DFT results

When the (110) surface of KCdGeAs2 (P-1) (ending in Cd over As) is calculated with r2SCAN+rVV10, the mean of the two principal surface stresses (tension positive) is 0.3 N/m. When the (10-2) surface of La3SbO3 (C2/m) (ending in 2 O over LaO) is calculated with r²SCAN, the mean of the two principal surface stresses (tension positive) is 1.1 N/m. We ran r2SCAN+rVV10 on the (100) surface of InTe2Se (P21/m, monoclinic) (TeSe-terminated, with Te beneath) and found that its mean of the two principal surface stresses (tension positive) is 0.8 N/m. When the (001) surface of LaRuGe (P4/nmm) (ending in La over Ge) is calculated with r²SCAN, the mean of the two principal surface stresses (tension positive) is 0.5 N/m. We ran r2SCAN+rVV10 on the (010) surface of Cs4MnAs2S8 (P-1, triclinic) (Cs-terminated, with 2 S beneath) and found that its mean of the two principal surface stresses (tension positive) is 0.1 N/m. When the (011) surface of Ca2P2Se6 (P21/c) (ending in CaSe over Se) is calculated with r²SCAN, the mean of the two principal surface stresses (tension positive) is 0.1 N/m. When the (001) surface of Ti3CN2 (Immm, orthorhombic) (terminated by a half layer of TiC, with TiN beneath) is calculated with r²SCAN, the mean of the two principal surface stresses (tension positive) is 1.5 N/m. When the (110) surface of MoSi2O6 (C2/c) (ending in O over MoO) is calculated with r2SCAN+U, the mean of the two principal surface stresses (tension positive) is 2.2 N/m. We ran r²SCAN on the (100) surface of Ru2Zn3Sn2 (Pnma) (ending in RuZn over Zn) and found that its mean of the two principal surface stresses (tension positive) is 2.0 N/m. We ran r2SCAN+rVV10 on the (20-1) surface of Tl2Hg3S4 (C2/c, monoclinic) (Tl-terminated, with S, Hg, Tl, HgS2 and S beneath) and found that its mean of the two principal surface stresses (tension positive) is 0.4 N/m. We ran r²SCAN on the (10-10) surface of AlB2-type YbB2 (terminated by a half layer of Yb, with B beneath) and found that its mean of the two principal surface stresses (tension positive) is 1.2 N/m. We ran r2SCAN+rVV10 on the (0001) surface of La5Sb3 (P63/mcm, hexagonal) (terminated by a half layer of La, with La3Sb3 beneath) and found that its mean of the two principal surface stresses (tension positive) is 0.9 N/m. When the (001) surface of LaAu (Pnma, orthorhombic) (LaAu-terminated, with LaAu beneath) is calculated with r²SCAN, the mean of the two principal surface stresses (tension positive) is 0.9 N/m. We ran r²SCAN on the (001) surface of CrB-type LaGa (LaGa-terminated, with LaGa beneath) and found that its mean of the two principal surface stresses (tension positive) is 1.0 N/m. When the (100) surface of MnGaGe (P4/nmm, tetragonal) (MnGaGe-terminated, with MnGaGe beneath) is calculated with r²SCAN, the mean of the two principal surface stresses (tension positive) is 1.0 N/m. We ran r²SCAN on the (10-10) surface of Li2IrSi3 (P63/mmc) (ending in Li2Si over 2 Si) and found that its mean of the two principal surface stresses (tension positive) is 0.2 N/m. When the (10-10) surface of YbCuSi (P63/mmc) (ending in half a plane of Yb over CuSi) is calculated with r²SCAN, the mean of the two principal surface stresses (tension positive) is -0.5 N/m. When the (010) surface of Pd4Ge (Cmmm, orthorhombic) (terminated by 2 Pd, with Ge beneath) is calculated with r²SCAN, the mean of the two principal surface stresses (tension positive) is 1.9 N/m. When the (010) surface of MnCo3Ga2 (Cmmm, orthorhombic) (Co-terminated, with Ga beneath) is calculated with r²SCAN, the mean of the two principal surface stresses (tension positive) is 2.6 N/m. When the (101) surface of Fe7Zn (I4/mmm, tetragonal) (terminated by a half layer of Zn, with Fe beneath) is calculated with r²SCAN, the mean of the two principal surface stresses (tension positive) is 1.8 N/m. We ran r²SCAN on the (10-10) surface of Pt3CuAg2 (P-3m1, trigonal) (PtAg-terminated, with PtCu beneath) and found that its mean of the two principal surface stresses (tension positive) is 1.4 N/m. When the (10-10) surface of catamarcaite Cu6GeWS8 (terminated by a half layer of Cu4S4, with CuWS2 beneath) is calculated with r²SCAN, the mean of the two principal surface stresses (tension positive) is -0.4 N/m. When the (100) surface of MoSi (P4/nmm, tetragonal) (terminated by a half layer of MoSi, with MoSi beneath) is calculated with r²SCAN, the mean of the two principal surface stresses (tension positive) is 2.6 N/m. We ran r²SCAN on the (10-11) surface of Zr5Sn3N (P63/mcm, hexagonal) (terminated by a half layer of ZrSn, with ZrSn and Zr beneath) and found that its mean of the two principal surface stresses (tension positive) is 1.2 N/m.